Simulation summary

formula	symmetry	functional	mean imaginary part of the interband dielectric function from 800 to 2500 nm
Ba2Zn4SnSi3	No. 115	r2SCAN	19
Hf5NbSi4	No. 83	r2SCAN	27
TiPd5Au4	No. 12	r2SCAN	61
Hf3Zn3Al	No. 44	r2SCAN	29